First-principles data

[r2SCAN+rVV10 with HSE06 band edges] film of TiN (001) on fluorite-structured CaF2 (110): φBn = 2.50 eV
[r2SCAN+U] NaVO(AsO4) (P21/c): number of electrons in occupied 2p states per O atom = 4.9, normalized first moment of the occupied O 2p projected density of states about the VBM = -3.63 eV
[r2SCAN + SOC] MgZrO3 (R-3), holes: peak thermoelectric power factor per relaxation time at 300 K = 34 ×10¹⁰ W/(m K² s), peak thermoelectric power factor per relaxation time at 600 K = 34 ×10¹⁰ W/(m K² s), peak thermoelectric power factor per relaxation time at 900 K = 32 ×10¹⁰ W/(m K² s)
[HSE] C17H16Br2N2 (P21): calculated energy gap = 4.31 eV
[r2SCAN+rVV10 with HSE06 band edges] Bi1 In3 Te6 (#11), Sn_In center, site 2e at 0.46 0.25 0.66, in the growth that favours it most (remark: further charges may be stable): formation energy E_f of the defect with charge -1 for a Fermi level at the top of the valence band = 0.11 eV
[r²SCAN] O11 Sr4 V4 (#65): max. atomic moment = 1.21 μB
[r²SCAN] (10-1)-oriented Ag1 Mn1 O8 P2 surface (#12), outermost layer O, subsurface O and 2 O: sphere-integrated magnetisation of the outermost silver atoms = 0.36 μB, sphere-integrated magnetisation of the outermost manganese atoms = 2.38 μB
[r²SCAN] La3NbO7 (Cmcm), (001) surface, ending in 2 O over LaNb, from the bulk band edges: surface ionisation energy = 6.09 eV
[RPA@r2SCAN] ordered Cs0.5Rb0.5LaO2 (#187): formation enthalpy = -2.79 eV/atom
[MACE-MPA-0 (machine-learned potential)] Al4 Cu1 Ir5 (#123), -0.5% biaxial strain in the (001) plane: cell volume per atom = 13.5 Å³/atom
[r²SCAN] B substituting for Ge at the NiGe(001)/Ge(001) interface, 1.03×10¹⁴ per cm² (remark: another sort of site lies lower; the Fermi level reaches a band edge; an idealized interface; this method failed its lab check): n-SBH shift relative to the undoped interface = 0.00 eV
[r²SCAN] ordered Al0.4In0.4Ga0.2N (#166) (remark: doubtful): hole conductivity effective mass (directional harmonic mean) = 0.700 mₑ